Computed values

r2SCAN run on AgY2Ga in #225 finished: cell volume (16 atoms) = 374.8 Å³
LDA run on Bi2Tl in #191 finished: cell volume (3 atoms) = 90.48 Å³
r2SCAN+U run on ZnCr2O9P2 in #62 finished: cell volume (56 atoms) = 621.0 Å³
r2SCAN run on ordered HfSi0.5Ge0.5 in #47 finished: cell volume = 72.49 Å³, number of atoms in the cell = 4, volume per atom = 18.12 Å³
r2SCAN run on Lu2C in #166 finished: cell volume (hexagonal axes) = 185.0 Å³, number of formula units Z = 3
PBEsol run on Zn6Sb3AsO12 in #7 finished: cell volume (Z = 2) = 696.0 Å³, volume per atom = 15.82 Å³
PBEsol run on Bi4U3Y in #221 finished: cell volume = 242.9 Å³, number of atoms in the cell = 8, volume per atom = 30.36 Å³
PBEsol run on Al4W in #87 finished: cell volume (Z = 2) = 151.1 Å³
PBE run on Cu2SrO2 in #141 finished: cell volume (20 atoms) = 303.9 Å³
r2SCAN+rVV10 run on P20S3 in #7 finished: cell volume = 964.6 Å³, number of formula units Z = 2
r2SCAN run on NbTaCo in Imma finished: cell volume = 187.2 Å³, number of formula units Z = 4
PBEsol run on CoVSi in #189 finished: cell volume = 105.2 Å³, number of atoms in the cell = 9, volume per atom = 11.69 Å³
SevenNet-l3i5 (machine-learned potential) run on SnAuCu in #139 finished: cell volume = 226.6 Å³, number of atoms in the cell = 12
LDA run on α-quartz GeO2 in P3121 finished: cell volume (9 atoms) = 115.0 Å³
r2SCAN run on Al4Ni2RhIr in #166 finished: cell volume (hexagonal axes, 24 atoms) = 304.5 Å³
r2SCAN run on rhombohedral ZrPbO3 in #161 finished: cell volume (hexagonal axes) = 437.1 Å³, number of atoms in the cell = 30
PBE+D3 run on GaDy4SbS9 in #41 finished: cell volume = 2542 Å³, number of formula units Z = 8, volume per atom = 21.18 Å³
MACE-MPA-0 (machine-learned potential) run on zinc-blende CdSe in F-43m finished: cell volume (8 atoms) = 242.4 Å³, volume per atom = 30.30 Å³
r2SCAN+rVV10 run on TlS in Immm finished: cell volume (Z = 4) = 242.4 Å³
r2SCAN run on SnNa4O4 in #63 finished: cell volume (Z = 4) = 535.0 Å³
PBEsol run on Y2BaSi6 in #166 finished: cell volume (hexagonal axes, Z = 3) = 547.8 Å³
r2SCAN run on MnRb2Sb4O12 in #12 finished: cell volume = 651.7 Å³, number of atoms in the cell = 38, volume per atom = 17.15 Å³
r2SCAN run on MoAl2O6 in #136 finished: cell volume = 172.6 Å³, number of formula units Z = 2
r2SCAN run on Cu6CaO8 in #225 finished: cell volume = 767.4 Å³, number of formula units Z = 4
WC run on YTlTe2 in R-3m finished: cell volume (hexagonal axes) = 399.9 Å³, number of atoms in the cell = 12
PBE run on BiCuBa in #194 finished: cell volume = 188.8 Å³, number of atoms in the cell = 6, volume per atom = 31.47 Å³
AM05 run on Ti2N2S in #36 finished: cell volume = 354.6 Å³, number of formula units Z = 4
r2SCAN run on DyPdSb in F-43m finished: cell volume (12 atoms) = 282.1 Å³
LDA run on Hf2SnGeO8 in Pm finished: cell volume = 129.6 Å³, number of formula units Z = 1
MS1 run on KScTe4 in P4/nbm finished: cell volume = 393.1 Å³, number of atoms in the cell = 12
r2SCAN+rVV10 run on Ru2Th in #227 finished: cell volume (Z = 8) = 440.6 Å³, volume per atom = 18.36 Å³
PBEsol run on AgSc3As2Se2 in P-4m2 finished: cell volume = 216.0 Å³, number of formula units Z = 1